Calculated properties

## SnSe2(0001) (P-3m1) on Bi2Se3(0001) (R-3m)
r²SCAN+rVV10 results
work of separation per unit area: 0.242 J m-2
shortest distance across the interface: 3.42 angstrom
interface dipole: -0.0250 eV

## TiSi2(001) (Cmcm) on BAsO4(100) (I-4)
r²SCAN+rVV10 results
remark: this method failed a lab check: work of separation
work of separation per unit area: 1.55 J m-2

## Pt2Si(112) (I4/mmm) on YPt3(110) (Pm-3m)
r²SCAN+rVV10 results
work of separation per unit area: 4.34 J m-2
shortest distance across the interface: 2.36 angstrom
ΔΦ (film relative to the substrate): 0.42 eV

## Pm-3m BaSnO3(110) on P-4m2 InGaAs2(100) [zincblende (110)], fit 2
r²SCAN+rVV10 results
work of separation per unit area: 1.37 J m-2
shortest distance across the interface: 1.93 angstrom
interface dipole: -0.777 eV

## PrHg(110) (Pm-3m) on CdTe(110) (F-43m)
r²SCAN+rVV10 results
remark: this method failed a lab check: work of separation
work of separation per unit area: 1.24 J m-2

## Ir(001)/B-terminated YB2(0001)
r²SCAN+rVV10 results
remark: this method failed its lab check
interface separation energy: 6.60 J m-2
interfacial work of adhesion (bounded above by 2γ of the metal): 6.60 J m-2
contact angle: 31 deg

## Dy2O3(110) (Ia-3) on LiO(11-20) (P63/mmc)
r²SCAN+rVV10 results
work of separation per unit area: 1.53 J m-2
shortest distance across the interface: 1.82 angstrom
interface dipole: -0.08 eV

## NbC(100) (Fm-3m) on Ag2GeO3(001) (P212121)
r²SCAN+rVV10 results
remark: this method failed a lab check: work of separation
work of separation per unit area: 1.78 J m-2